Computed values

| Crystal | Symmetry | Case | Theory | Remark | Result |
|---|---|---|---|---|---|
| alpha-Al<sub>2</sub>O<sub>3</sub> | R-3c, no. 167 | C–C complex (C<sub>O</sub>–C<sub>O</sub>) | r2SCAN | C_O–C_O(+6) may not be converged; a level of C_O–C_O may be missing | binding energy (positive if they attract) (C_O(+3) + C_O(+3) → C_O–C_O(+6)) -0.04 eV |
| monoclinic HfO2 | P21/c | La on Hf's site next to interstitial H | r2SCAN | - | binding energy (positive if they attract) (La_Hf(0) + H_i(+1) → La_Hf–H_i(+1)) 0.20 eV; binding energy (positive if they attract) (La_Hf(-1) + H_i(+1) → La_Hf–H_i(0)) 0.41 eV; binding energy (positive if they attract) (La_Hf(-1) + H_i(-1) → La_Hf–H_i(-2)) 0.21 eV |
| monoclinic ZrO2 | P21/c | Ca on Zr's site next to Ca on Zr's site | r2SCAN | - | binding energy (positive if they attract) (Ca_Zr(-2) + Ca_Zr(-2) → Ca_Zr–Ca_Zr(-4)) -0.64 eV |
| 4H-SiC | - | Ga–Ga complex (Ga<sub>Si</sub>–Ga<sub>Si</sub>) | HSE06 | - | binding energy (positive if they attract) (Fermi level at the valence band's top) 0.22 eV; binding energy (positive if they attract) (Fermi level at mid-gap) -0.56 eV; binding energy (positive if they attract) (Fermi level at the conduction band's bottom) -0.56 eV; binding energy (positive if they attract) (between neutral defects) 0.22 eV |